formula; space group; theory; mass density [g/cm³]; formation energy ΔEcp relative to the most competing phases [meV per atom]; cohesion energy [eV atom⁻¹]; DOS(EF) [per eV per atom]
Y4Ru5Ir3B8; C2; DFT-PBE; 8.71; -7; 6.78; 0.24
cubic ThYH6; #200; DFT-r2SCAN; 7.11; 51; 3.60; 0.23